Crystal & Space group & Functional & Elastic constant C13 [GPa] & Elastic constant C33 [GPa] & Elastic constant C44 [GPa] & Poisson's ratio from the Hill-averaged bulk and shear moduli & Longitudinal wave velocity of the polycrystalline aggregate [km/s] & Polycrystalline transverse sound velocity [km/s] \\
\hline
tetragonal CsMg4Sb3 & No. 123 & DFT-PBEsol & 10.90 & 31.63 & 11.35 & 0.227 & 3.321 & 1.974 \\